| crystal | space group | method | result |
|---|---|---|---|
| CrNi2Ir | I-4m2 | r2SCAN | cell volume V (8 atoms) 95.52 Å³; volume per atom 11.94 Å³ |
| MgZnSi2O6 | C2/c | MACE-MPA-0 (machine-learned potential) | volume of the conventional unit cell (40 atoms) 458.4 Å³ |
| CaNi₂P₂ | I4/mmm | PBEsol | unit cell volume 138.3 Å³; number of atoms in the cell 10 |
| Ag | R-3m | PBEsol | cell volume V (hexagonal axes, 9 atoms) 150.0 Å³; volume per atom 16.66 Å³ |
| V₅Fe | Cmmm | r2SCAN | cell volume 150.4 Å³; number of formula units Z 2 |
| WMo2AlN4 | Cm | MACE-MPA-0 (machine-learned potential) | cell volume V (16 atoms) 190.9 Å³; volume per atom 11.93 Å³ |
| Sc2ON | Fd-3m | r2SCAN | volume of the conventional unit cell 714.9 Å³; number of atoms in the cell 64 |
| Cu₃Zr₂Zn | P-3m1 | PBEsol | unit cell volume (6 atoms) 92.56 Å³ |
| Sc2GaAl3N6 | Cm | MACE-MPA-0 (machine-learned potential) | unit-cell volume 288.7 Å³; number of formula units Z 2; volume per atom 12.03 Å³ |
| CaCu5-type ThIr₅ | - | r2SCAN | unit-cell volume (Z = 1) 105.7 Å³ |
| Li₂AgTaSeS₃ | Cc | PBEsol | unit cell volume (32 atoms) 836.0 Å³ |
| Pd₈Ga₆SnGe | R3 | BEEF-vdW | cell volume V (hexagonal axes, 48 atoms) 776.1 Å³ |
| KNaCa2I2Br4 | Amm2 | r2SCAN | volume of the conventional unit cell 677.6 Å³; number of formula units Z 2; volume per atom 33.88 Å³ |
| La₃Au₄Al₄ | Immm | r2SCAN | unit cell volume (22 atoms) 479.4 Å³ |
| AgSn₂ | I4/mmm | PET-OMat-S (machine-learned potential) | cell volume V (Z = 2) 146.0 Å³ |
| ScHf₂Fe₄Ge₄ | Immm | r2SCAN | cell volume (Z = 2) 340.8 Å³ |
| In4PNSb2 | Amm2 | LDA | unit-cell volume (Z = 2) 416.5 Å³ |
| SrCu₂Sn₂ | C2/m | r2SCAN | unit-cell volume 223.6 Å³; number of atoms in the cell 10; volume per atom 22.36 Å³ |
| Y₂O₃ | C2/m | r²SCAN+rVV10 | unit cell volume (Z = 2) 134.1 Å³ |
| Tl₂LiGaF₆ | Fm-3m | LDA | unit cell volume (Z = 4) 512.8 Å³ |
| PtCoAl₂ | Fm-3m | r2SCAN | unit cell volume 211.2 Å³; number of formula units Z 4 |
| AlBNSb | P3m1 | PBEsol | conventional cell volume 57.85 Å³; number of formula units Z 1 |
| Ca₄GeSi | Pmc2₁ | r²SCAN+rVV10 | cell volume V 328.1 Å³; number of formula units Z 2 |
| Li₂CdSiS₄ | I-4 | HSE06 | unit cell volume (Z = 2) 333.8 Å³; volume per atom 20.86 Å³ |
| SiGe | Ama2 | PET-MAD-S 1.6 (machine-learned potential) | unit cell volume (16 atoms) 342.4 Å³ |
| tetragonal SrHfO₃ | I4/mcm | r2SCAN | unit-cell volume (Z = 4) 271.7 Å³ |
| CrP₂Se₆ | R3 | r2SCAN | unit cell volume (hexagonal axes, Z = 3) 698.5 Å³ |
| NbW₆ | Fmmm | PBE | volume of the conventional unit cell (Z = 4) 458.0 Å³; volume per atom 16.36 Å³ |
| (AsF₃)(BF₃) | P2₁ | r²SCAN+rVV10 | conventional cell volume 222.4 Å³; number of atoms in the cell 16; volume per atom 13.90 Å³ |
| Zr₃NbN₄ | P-6m2 | r2SCAN | unit cell volume 93.43 Å³; number of formula units Z 1 |
| NbMoO₂F₄ | I4/m | r²SCAN+U | unit cell volume (Z = 2) 251.7 Å³; volume per atom 15.73 Å³ |
| CdHg₂ZnTe₃S | Cm | MACE-MPA-0 (machine-learned potential) | unit cell volume 519.3 Å³; number of formula units Z 2; volume per atom 32.45 Å³ |